DFT results

According to r²SCAN, BaIrZn₃ [Pm3̄m, #221] has a N(EF) with SOC of 0.50 per eV per atom.
At the r²SCAN level, BaScAu₂ [P4/mmm, #123] shows a computed VBM–CBM gap of 0.00 eV.
According to HSEsol, β-Ga2O3 [C2/m] has a formation energy of -2.05 eV atom⁻¹. When it is measured, the formation enthalpy is -1089.1 kJ/mol, or -2.2576 eV/atom (monoclinic, 298 K).
According to DD-RSH-CAM, Ag on the Zn site (Ag_Zn) in AgZnVO₄ [I4̄, #82] (remark: further charges may be stable) has a (+/0) charge transition level above the VBM of 0.08 eV, a (+/0) charge transition level below the CBM of 5.53 eV, a (0/-) charge transition level above the VBM of 2.17 eV and a (0/-) charge transition level below the CBM of 3.44 eV.